With LDA, we obtain for In2AlSc3N6 (space group C2/m, #12) a unit cell volume of 261.0 Å³ and a number of atoms in the cell of 24.
With HISS, we obtain for In4GaAs2Bi3 (space group R3m, #160) a unit cell volume (hexagonal axes) of 967.4 Å³ and a number of formula units Z of 3.
With r2SCAN+rVV10, we obtain for Bi2Pt2Ti3 (space group I4/mmm, #139) a unit cell volume of 281.7 Å³ and a number of formula units Z of 2.
With LDA, we obtain for L12 Ni3Ge a unit cell volume of 42.78 Å³, a number of atoms in the cell of 4 and a volume per atom of 10.69 Å³.
With PBEsol, we obtain for Al2TaNbO8 (space group Cm) a unit cell volume (24 atoms) of 282.6 Å³ and a volume per atom of 11.77 Å³.
Calculations on B3GaN4 (space group P3m1, #156) with r2SCAN yield a unit cell volume (8 atoms) of 57.42 Å³ and a volume per atom of 7.177 Å³.
With r2SCAN+rVV10, we obtain for PbCO2Cl (space group C2/m, #12) a unit cell volume of 321.2 Å³ and a number of formula units Z of 4.
Calculations on AgCuTi4Zr2N2 (space group I4/mmm, #139) with r2SCAN+D3(BJ)+SOC yield a unit cell volume of 295.4 Å³, a number of formula units Z of 2 and a volume per atom of 14.77 Å³.
With PBEsol, we obtain for GaIn3Sc4O12 (space group P-1, #2) a unit cell volume of 228.0 Å³, a number of formula units Z of 1 and a volume per atom of 11.40 Å³.
Calculations on RuTe5 (space group Cmmm, #65) with r2SCAN yield a unit cell volume of 342.5 Å³, a number of formula units Z of 2 and a volume per atom of 28.54 Å³.
Calculations on PtPdCa2H8 (space group C2/m, #12) with r2SCAN yield a unit cell volume of 258.7 Å³, a number of atoms in the cell of 24 and a volume per atom of 10.78 Å³.
With PBE, we obtain for ScCa2SbO6 (space group P21/c, #14) a unit cell volume (20 atoms) of 250.2 Å³ and a volume per atom of 12.51 Å³.
Calculations on Ga2Al2P2AsSb (space group Pmm2, #25) with HISS yield a unit cell volume of 181.4 Å³, a number of formula units Z of 1 and a volume per atom of 22.68 Å³.
With LDA, we obtain for ordered ScTe0.5Se0.5 (space group P4/mmm, #123) a unit cell volume (4 atoms) of 85.64 Å³ and a volume per atom of 21.41 Å³.
Calculations on Th8Nd3 (space group R-3m, #166) with r2SCAN yield a unit cell volume (hexagonal axes, Z = 3) of 1079 Å³.
Calculations on Bi2TeS2 (space group R3m, #160) with HSE06+D3 yield a unit cell volume (hexagonal axes, 15 atoms) of 404.1 Å³.
With LDA, we obtain for ordered Mg0.2Cd0.8S (space group R3m, #160) a unit cell volume (hexagonal axes) of 715.7 Å³, a number of atoms in the cell of 30 and a volume per atom of 23.86 Å³.
With r2SCAN+U+rVV10, we obtain for V3OF11 (space group P1, #1) a unit cell volume of 366.9 Å³ and a number of atoms in the cell of 30.
With PBE, we obtain for TiHfN2 (space group Pmmn, #59) a unit cell volume of 85.90 Å³, a number of formula units Z of 2 and a volume per atom of 10.74 Å³.
With MS2, we obtain for NbAs (space group I41md, #109) a unit cell volume of 139.0 Å³ and a number of formula units Z of 4.
With r2SCAN, we obtain for Zn3Y2 (space group Immm, #71) a unit cell volume (Z = 2) of 210.5 Å³.
With r2SCAN+U, we obtain for VNiF4 (space group Pmna, #53) a unit cell volume of 178.3 Å³, a number of atoms in the cell of 12 and a volume per atom of 14.86 Å³.
Calculations on Sb2Ga3N5 (space group R3m, #160) with PBEsol yield a unit cell volume (hexagonal axes) of 405.0 Å³, a number of formula units Z of 3 and a volume per atom of 13.50 Å³.
With r2SCAN+rVV10, we obtain for BaAg2CrSe4 (space group I222) a unit cell volume of 412.6 Å³ and a number of atoms in the cell of 16.
Calculations on K5H4F (space group C2/m) with r2SCAN yield a unit cell volume (20 atoms) of 432.2 Å³.
With GFN1-xTB (tight binding), we obtain for In6P5Sb (space group P3m1, #156) a unit cell volume (Z = 1) of 332.2 Å³.
With PET-OMAD-S (machine-learned potential), we obtain for Hg7S2Se3Te2 (space group R3m) a unit cell volume (hexagonal axes, 42 atoms) of 1234 Å³.
Calculations on AgAu2W (space group P4/mmm, #123) with PET-MAD-S 1.6 (machine-learned potential) yield a unit cell volume of 67.84 Å³, a number of formula units Z of 1 and a volume per atom of 16.96 Å³.
Calculations on chalcopyrite CuAlSe2 (space group I-42d) with HSE06+D3 yield a unit cell volume (16 atoms) of 335.7 Å³.
With r2SCAN, we obtain for Ta3HfGe4As3Se (space group P4mm, #99) a unit cell volume (12 atoms) of 208.9 Å³ and a volume per atom of 17.41 Å³.
With r2SCAN, we obtain for La7PN5 (space group Cmcm, #63) a unit cell volume (52 atoms) of 1075 Å³.
With r2SCAN+rVV10, we obtain for Sn2CuIrRhZr2Li (space group P3m1, #156) a unit cell volume of 140.4 Å³ and a number of atoms in the cell of 8.